First-principles data

r2SCAN gives Li4Pu3AsS8 (R-3m) a magnetic moment at the Pu site of 4.70 μ_B and a magnetic moment at the As site of 0.04 μ_B. r2SCAN gives FeNi8Pt2 (C2/m) a magnetic moment at the Fe site of 3.18 μ_B and a magnetic moment at the Pt site of 0.31 μ_B. r2SCAN+rVV10 gives K2Li2USe4 (C2/m) a magnetic moment at the U site of 2.00 μ_B. r2SCAN+U+rVV10 predicts that CsK2CrCl8 (P2/m) has a magnetic moment at the Cr site of 2.52 μ_B. r2SCAN+rVV10 gives NaCuCrTe3 (P2_1/m) a magnetic moment at the Cu site of -0.03 μ_B and a magnetic moment at the Cr site of 3.07 μ_B. r2SCAN gives Ti2Co3In (P4/mmm) a magnetic moment at the Ti site of -0.07 μ_B. r2SCAN gives V3Cr4Mn (P4/mmm) a magnetic moment at the Mn site of -3.20 μ_B. r2SCAN+rVV10 gives Tl3Ce2YSe6 (C2/m) a magnetic moment at the Ce site of 1.01 μ_B. r2SCAN predicts that BaNpNbO6 (P-31c) has a magnetic moment at the Np site of 1.80 μ_B and a magnetic moment at the O site of -0.03 μ_B. r2SCAN predicts that Th3Am2O9 (I-4m2) has a magnetic moment at the Am site of 5.32 μ_B. r2SCAN predicts that SrCrN3 (P2_1/m) has a magnetic moment at the Cr site of 1.09 μ_B. r2SCAN+U gives TlCe(CO3)2 (C2/c) a magnetic moment at the Ce site of 0.95 μ_B. r2SCAN gives La2RhPt3Si4 (P-4m2) a magnetic moment at the Rh site of 0.22 μ_B. r2SCAN+U predicts that Rb2NaUI6 (P2_1/c) has a magnetic moment at the U site of 2.86 μ_B. r2SCAN+rVV10 predicts that Fr2NaEuCl6 (Fm-3m) has a magnetic moment at the Eu site of 6.11 μ_B and a magnetic moment at the Cl site of -0.03 μ_B. r2SCAN predicts that BaCu2Ge3O9·H2O (Cmcm) has a magnetic moment at the Cu site of 0.68 μ_B. r2SCAN+U gives CeAgMnF6 (P-31c) a magnetic moment at the Ce site of 0.94 μ_B and a magnetic moment at the Mn site of 4.27 μ_B. r2SCAN predicts that MnBe12 (I4/mmm) has a magnetic moment at the Mn site of 2.77 μ_B. r2SCAN+U gives MgCoSn2V3(PO4)6 (P1) a magnetic moment at the Co site of 2.60 μ_B. r2SCAN gives CuCoSe4 (P2_1/c) a magnetic moment at the Cu site of -0.10 μ_B and a magnetic moment at the Co site of 0.76 μ_B. r2SCAN gives CaNi4Zn (P-6m2) a magnetic moment at the Ca site of -0.03 μ_B. r2SCAN predicts that Mo5Mn (Cmmm) has a magnetic moment at the Mn site of 3.17 μ_B. r2SCAN predicts that Gd2CCl (R-3m) has a magnetic moment at the Gd site of 7.02 μ_B and a magnetic moment at the C site of -0.20 μ_B. r2SCAN predicts that MnNi12In3 (P4/mmm) has a magnetic moment at the Mn site of 3.56 μ_B.